DFT results

According to DFT (r2SCAN), Fe$_2$AuAl$_3$ (P4/mmm) has a density of states at the Fermi level with spin-orbit coupling of 0.48 per eV per atom.
According to hybrid DFT (HSE06), the XPS O 1s signal of Fe$_2$TeO$_6$ (P4$_2$/mnm) has a binding energy with respect to the top of the valence band of 526.96 eV.
According to DFT-LDA, AlHfNbO$_6$(100) surface (P4$_2$nm) (9.3 Å thin film) has a conduction band minimum below the vacuum level of 5.29 eV.
At the DFT (r2SCAN) level, Ti$_3$CBi (Cmcm) shows a bulk elastic modulus of 120 GPa.
At the DFT (r2SCAN) level, cupromolybdite (Cu$_3$Mo$_2$O$_9$) shows an elastic constant C$_{44}$ of 31.8 GPa, an elastic constant C$_{55}$ of 18.5 GPa and an elastic constant C$_{66}$ of 30.6 GPa.
At the DFT (r2SCAN) level, PdGaAl$_2$ (P2$_1$/m) shows a bulk elastic modulus of 99 GPa.
At the r2SCAN+rVV10 level, La$_4$GeSb$_2$Se (P2/m) shows an occupied Se 4p band centre relative to E$_F$ of -3.67 eV.
At the r2SCAN+rVV10 level, Na$_2$Bi$_2$PaSe$_6$ (C2/m) shows a Pa–Se nearest-neighbor distance of 2.86 Å, a Bi–Se nearest-neighbor distance of 2.91 Å and a Na–Se nearest-neighbor distance of 2.99 Å.